Task: estimate the r2SCAN result for tetragonal SnLa$_2$Si$_2$ [No. 127].
Answer: energy above the ground-state hull 41 meV per atom, cohesive energy 4.85 eV per atom, DOS at E$_F$ 0.48 per eV per atom, band value of the electronic specific heat coefficient 5.70 mJ/(mol K²), ρ$_{calc}$ 5.86 g cm⁻³ and SOC-corrected formation energy -0.757 eV per atom